Computed values

monoclinic Cu2S3Si; HSEsol; cell volume V (Z = 4) 413.0 Å³
tetragonal Ag-Au-Sn compound AgAuSn in I4/mmm, no. 139; GGA-PBEsol; cell volume (Z = 4) 236.6 Å³; volume per atom 19.72 Å³
monoclinic Ga2S2Se in Cc, no. 9; GGA-PBEsol; unit cell volume (20 atoms) 449.2 Å³
gallium(III) arsenide (GaAs); GFN1-xTB (tight binding); unit-cell volume 192.6 Å³; number of atoms in the cell 8; volume per atom 24.08 Å³
tetragonal lead titanium oxide in P4mm, no. 99; GGA-PBE; unit cell volume (5 atoms) 70.26 Å³; volume per atom 14.05 Å³
trigonal As2Ga3P in P3m1, no. 156; GGA-PBE; unit cell volume 136.4 Å³; number of formula units Z 1
LiBiS3 in R-3c; GGA-PBEsol (remark: doubtful: it relaxed to a cell whose proportions differ from the given one's by over 8%); unit-cell volume (hexagonal axes, 30 atoms) 656.7 Å³
rhombohedral Y-Co-Pd compound Y3Co7Pd2 in R-3m, no. 166; HSE (remark: doubtful); cell volume (hexagonal axes) 599.5 Å³; number of atoms in the cell 36
monoclinic Co-Pd compound Co5Pd2 in C2/m, no. 12; MACE-MPA-0 (machine-learned potential); volume of the unit cell 173.6 Å³; number of formula units Z 2
GaAlS3 in R-3; GGA-PBEsol; volume of the conventional unit cell (hexagonal axes, 30 atoms) 525.4 Å³; volume per atom 17.51 Å³
orthorhombic ClPPbSr in Pmm2, no. 25; rVV10; volume of the unit cell (4 atoms) 155.4 Å³
Ca5B3N6 in Im-3m; r2SCAN+rVV10; unit cell volume (Z = 2) 392.6 Å³
orthorhombic trinickel aluminide (Ni3Al) in Pmmn, no. 59; MACE-MPA-0 (machine-learned potential); unit-cell volume (8 atoms) 90.91 Å³; volume per atom 11.36 Å³
tetragonal Dy2MgGe2 (dysprosium magnesium germanide) in P4/mbm, no. 127; r²SCAN; unit cell volume 221.3 Å³; number of formula units Z 2
tetragonal Mg-Ti-Ga compound MgTiGa2 in P4/mmm, no. 123; r²SCAN; cell volume 64.72 Å³; number of atoms in the cell 4
zincblende magnesium telluride; AM05; conventional cell volume 270.6 Å³; number of atoms in the cell 8